DFT results

| Compound | Space group | Theory | Phonon-limited resistivity at 300 K [μΩ cm] |
|---|---|---|---|
| La2NbIr3Be12 | P6/mmm | r2SCAN | 22.6 |